At the DFT-PBEsol level, a (0 1 0)-oriented Pb4SSeTe2 surface [Cm, #8] (6.6 Å thin film) shows a surface electron affinity (EA) of 4.07 eV.